Crystal	Symmetry	System	Functional	Remark	Result
CaAs2O6	P-31m	As vacancy	r2SCAN with HSE06 band edges	-	transition level below conduction band (+2/+1) 4.82 eV; transition level below conduction band (+1/0) 4.52 eV
Ca3LaB24	Cmmm	-	r²SCAN	-	daylight through a 10 nm film 71 %; width of hyperbolic range 0.00 eV; mean interband ε2 from 800 to 2500 nm 1.4
Cs2CdSnTeSe3	Cm	-	MACE-MPA-0 (machine-learned potential)	-	bulk modulus 14 GPa
Cs2MgZnCl6	R-3m	-	r2SCAN+rVV10	-	calculated band gap 4.18 eV
InGaAl2O6	C2/c	T = 600 K	r²SCAN	-	median free path (heat carriers) 17 nm; median speed (heat carriers) 3.4 km/s; median lifetime (heat carriers) 4.6 ps
Y8Ge3PTe4	R-3m	-	r2SCAN+rVV10	-	electrons per atom (filled shells, Y 4d) 2.0; electrons per atom (filled shells, Ge 4s) 1.4; band centre from the Fermi level (filled shells, Ge 4s) -8.19 eV; electrons per atom (filled shells, Ge 4p) 3.3; band centre from the Fermi level (filled shells, Ge 4p) -1.72 eV; electrons per atom (filled shells, P 3p) 4.0
pectolite (NaCa2Si3O8(OH))	-	-	r²SCAN	-	elastic constant (C45) 0.1 GPa; elastic constant (C46) -2.6 GPa; elastic constant (C56) 0.8 GPa
LuInNb2O8	Cm	-	AM05	-	hole mass (harmonic mean over directions) 3.331 m_e
K4Ga4Sn12Ge7	P-43n	temperature: 300	r²SCAN	-	lattice thermal conductivity along c at 300 K by the Boltzmann equation in r2SCAN 1.14 W/(m K)
Bi2ZnZrO6	R3	Cr dopant on a Zr site	r2SCAN with HSE06 band edges	-	emission width at 300 K (electron capture at charge 0) 0.66 eV
BaPtNiAl5	Imm2	-	PET-OMat-S (machine-learned potential)	-	shear modulus (Hill average) 42.71 GPa; Young's modulus (Hill average) 105.8 GPa; Poisson's ratio (Hill average) 0.239; longitudinal speed of sound in a polycrystal 4.719 km/s; transverse speed of sound in a polycrystal 2.764 km/s; elastic Debye temperature 338.8 K
TiGeMoO6	P-31c	-	r2SCAN+U	-	mean on site force constant (Ti) 308 N/m; mean on site force constant (Ge) 391 N/m; mean on site force constant (Mo) 373 N/m; mean on site force constant (O) 221 N/m
CuFe2S3	Pnma	(010) surface, 4.8 Å film	HISS	doubtful: it includes the strain energy of another functional's geometry	surface energy 0.80 J/m²
AuPS4	P-1	-	r2SCAN+rVV10	-	isochoric specific heat at 298 K 0.357 J/(g K)
C12H12CuN10O2	P21/c	-	r2SCAN+rVV10	-	site moments (Cu) 0.67 μB
Bi2Te3-type In2Te3	-	-	OFR2	-	density of states within about 0.2 eV of the Fermi level 0.265 states/eV per atom